[RPBE] YMnO3 (P63cm): net magnetic moment = 1.33 μB/formula unit
[HSE] Pd4CoIr7 (C2) (remark: another spin order may be lower): net magnetic moment = 3.05 μB/formula unit
[r²SCAN] BiMnO5As (No. 2): net magnetic moment = 0.00 μB/formula unit
[r²SCAN] Pb3U (No. 221): net magnetic moment = 0.00 μB/formula unit
[r²SCAN] TiNiP2 (Pnma): net magnetic moment = 0.00 μB/formula unit
[r²SCAN] ZnAlCrSe4 (Imma): net magnetic moment = 0.00 μB/formula unit
[vdW-DF-cx] MnIr5Nb2 (No. 38) (remark: other calculations of this phase find no net moment): net magnetic moment = 2.31 μB/formula unit
[GGA-PBEsol] InMg2Ac (No. 225): net magnetic moment = 0.00 μB/formula unit
[r2SCAN+rVV10] PuAgRb2Cl6 (No. 87): net magnetic moment = 5.0 μB/formula unit
[r²SCAN] U2Si (No. 62): net magnetic moment = 0.00 μB/formula unit
[r²SCAN] ZrYbO3 (No. 62): net magnetic moment = 0.00 μB/formula unit
[r²SCAN] Ru3Lu3GeAs2 (No. 174): net magnetic moment = 0.00 μB/formula unit